Computed values

Formula, Space group, System, Functional, Result
potassium chromium disulfide (KCrS2), R-3m, -, r²SCAN, total magnetic moment per atom 0.75 μB per atom
CaZnSnO4, Imma, -, r²SCAN, B/G ratio 4.42; longitudinal wave velocity 5.82 km s⁻¹; transverse sound velocity 2.43 km s⁻¹; average speed of sound 2.74 km s⁻¹; Debye temperature 346 K; minimum lattice thermal conductivity 1.1 W/(m K)
Rb4Mg3H10, Cmce, positive charge carriers (holes), r²SCAN+SOC, maximum S²σ/τ at 300 K 10 ×10¹⁰ W/(m K² s); maximum S²σ/τ at 600 K 15 ×10¹⁰ W/(m K² s)
La2GaSi, Amm2, -, r²SCAN, interband imaginary permittivity ε″ at 0.5 eV 14; interband imaginary permittivity ε″ at 0.75 eV 13; interband imaginary permittivity ε″ at 1 eV 19; interband imaginary permittivity ε″ at 1.25 eV 23; interband imaginary permittivity ε″ at 1.5 eV 19; interband imaginary permittivity ε″ at 2 eV 17